compound	space group	theory	result
BaSc2Zr2C3	P21/m	DFT (PBEsol)	cell volume (32 atoms) 686.7 Å³
BaSrTiSnO₆	F4̄3m	DFT (PBEsol)	cell volume (Z = 4) 520.1 Å³
Ga₄Sn₂TeS	I4̄	OFR2	cell volume 426.1 Å³; number of formula units Z 2
ZnHfSb	P4/nmm	r2SCAN meta-GGA	cell volume 126.2 Å³; number of atoms in the cell 6; volume per atom 21.04 Å³
Ba₂SSe	R3̄m	r2SCAN meta-GGA	cell volume (hexagonal axes) 418.1 Å³; number of formula units Z 3; volume per atom 34.85 Å³
Na₃PdRh₃S₈	R3̄m	r2SCAN meta-GGA	cell volume (hexagonal axes, 45 atoms) 847.3 Å³
Sc₃HfZr₂Ni₆	C2/m	HSE06 hybrid DFT	cell volume (Z = 2) 383.8 Å³
Cd5Se2Te3	R3m	Hartree-Fock	cell volume (hexagonal axes) 1064 Å³; number of formula units Z 3
Y4HfC3N2	Cm	r2SCAN meta-GGA	cell volume (Z = 2) 297.0 Å³
Hg4MgZnSe4Te2	C222	PET-MAD-S 1.6 (machine-learned potential)	cell volume (Z = 2) 711.9 Å³; volume per atom 29.66 Å³
BaGeF₆	R3̄m	r2SCAN meta-GGA	cell volume (hexagonal axes, Z = 3) 331.7 Å³
LaRu₂Sn₂	I4/mmm	r2SCAN meta-GGA	cell volume (Z = 2) 223.2 Å³; volume per atom 22.32 Å³
LaCoGe₂Si	Fmm2	DFT (PBEsol)	cell volume 350.5 Å³; number of atoms in the cell 20
Sc₄TiAl₃	P4/mmm	r2SCAN meta-GGA	cell volume 158.7 Å³; number of atoms in the cell 8
ZrAuGe₂	P4/mmm	DFT-LDA	cell volume 68.07 Å³; number of atoms in the cell 4
InGa₂B₂As₅	R3m	PET-OMat-S (machine-learned potential)	cell volume (hexagonal axes) 621.9 Å³; number of formula units Z 3
CoPdO₂ delafossite	-	PBE+U	cell volume (hexagonal axes) 126.8 Å³; number of formula units Z 3
Li₃Sc₃Pd₂Sn₃	P3m1	r2SCAN meta-GGA	cell volume (11 atoms) 200.3 Å³; volume per atom 18.21 Å³
Ba₂In₃Sn₂	C2/m	r2SCAN meta-GGA	cell volume (Z = 2) 452.8 Å³
Hf₅ZrGa₃N₃	Cm	HSE06 hybrid DFT	cell volume (24 atoms) 374.3 Å³
Hf₃Cr₂Mn₇	R3̄m	r2SCAN meta-GGA	cell volume (hexagonal axes) 556.2 Å³; number of formula units Z 3; volume per atom 15.45 Å³
HfV₁₀O₂₇	P1	HSE06 hybrid DFT	cell volume (Z = 1) 769.5 Å³
GeSi₄C₂	R3m	DFT (PBEsol)	cell volume (hexagonal axes) 593.9 Å³; number of formula units Z 6; volume per atom 14.14 Å³
Na2BaNCl	P4/mmm	PET-OMat-S (machine-learned potential)	cell volume (Z = 1) 124.7 Å³
Nb₆C₂N	P312	DFT (PBEsol)	cell volume 121.5 Å³; number of formula units Z 1
BaPbRu₂O₆	I4̄2m	DFT (PBEsol)	cell volume (Z = 2) 248.3 Å³
Am₉O₁₆	P1̄	r2SCAN meta-GGA	cell volume 362.5 Å³; number of formula units Z 1
WMoSi	Pmmn	optB88-vdW	cell volume (6 atoms) 90.69 Å³
Ag₂GeS₃	Cmc2₁	r2SCAN meta-GGA	cell volume 536.6 Å³; number of formula units Z 4; volume per atom 22.36 Å³
La₂Rh₄CuBi₃	P4̄m2	DFT (PBEsol)	cell volume (10 atoms) 213.9 Å³
B₄SbP₃	P4̄3m	PET-OMat-S (machine-learned potential)	cell volume (8 atoms) 106.0 Å³
Sc₂HfB₆	R3̄m	r2SCAN meta-GGA	cell volume (hexagonal axes, Z = 3) 269.2 Å³